Computed values

crystal, symmetry, system, method, remark, result
tetragonal MgTi3Pd12, P4/mmm, -, r2SCAN, -, 3d orbital population per Ti atom (occupied states) 2.6; barycentre of the filled part of the Ti 3d band referenced to the Fermi energy -2.52 eV; 4d orbital population per Pd atom (occupied states) 9.3; barycentre of the filled part of the Pd 4d band referenced to the Fermi energy -2.98 eV
tetragonal SrZnAsF, P4/nmm, "Al_Zn, at the chemical potential limit most favorable to the defect", r²SCAN with HSE06 band edges, further charges may be stable, energy of defect formation with the Fermi level at the gap centre 0.07 eV